Calculated properties

r2SCAN meta-GGA gives LaNiRuB<sub>2</sub> (I-4m2, no. 119) an energy above hull (E<sub>hull</sub>) of 11 meV/atom, a cohesive energy E<sub>c</sub> of 5.99 eV/atom, a density of states at the Fermi energy of 0.39 per eV per atom, a Sommerfeld parameter γ from the bare DOS at E<sub>F</sub> of 4.55 mJ/(mol K²) and a calculated density of 7.36 g/cm^3.